First-principles data

* Ho5Tl3 in I4/mcm: r²SCAN B_0 61 GPa
* rock salt calcium sulphide, point defect S(i): r²SCAN with HSE06 band edges donor level (0/+1) above E_v 0.47 eV, donor level (0/+1) below E_c 2.95 eV
* BiRhS in P213: GW (G0W0@r²SCAN) renormalisation factor Z at the valence-band maximum 0.75, Z(CBM) 0.74
* EuIrIn4 in Cmcm: r²SCAN DOS at E_F with SOC 0.66 per eV per atom
* K3Au5Tl in Imma: r²SCAN second-order elastic constant C11 69.1 GPa, second-order elastic constant C12 22.4 GPa, second-order elastic constant C13 34.4 GPa, second-order elastic constant C22 66.7 GPa, second-order elastic constant C23 38.3 GPa, second-order elastic constant C33 60.9 GPa
* TiSi2O6 in C2/c, point defect Cl(O), Wyckoff position 8f (0.14, 0.24, 0.22), at the chemical potential limit most favorable to the defect: r²SCAN with HSE06 band edges (remark: further charges may be stable) ΔE_f(q = +1) with the Fermi energy at the VBM -2.35 eV, ΔE_f(q = 0) with the Fermi energy at the VBM 1.17 eV
* 211 MAX phase Zr2AlC: GGA-PBEsol (remark: without LO-TO splitting) top zone-centre optical mode 584 1/cm
* (001)-oriented AgCuInGaTe4 surface in I-4, top layer a half-occupied layer of Te, then CuIn, from the bulk band edges: HSE conduction band minimum below the vacuum level 3.66 eV
* RbZnGaSb2O8 in P42/m: r²SCAN total magnetic moment per atom 0.00 μB per atom
* La2Fe2B2C in C2/m: r²SCAN (remark: The state that began with all its spins parallel has lost its moments, and lies 23 meV per spin above this order in r2SCAN, which is far less than parallel spins do in the model. So its spins don't follow the model, and none of these values can be relied on) AFM ordering temperature (T_N) 137 K, MFA critical temperature T_c 342 K, paramagnetic Curie temperature θ_p -231 K, magnon bandwidth 276 meV
* Ba2GeS4 in P21/m: r²SCAN+rVV10 E_f -1.74 eV/atom
* ZrZn2Sn in P42/mmc: r²SCAN rigidity modulus 63 GPa, modulus of elasticity in tension 156 GPa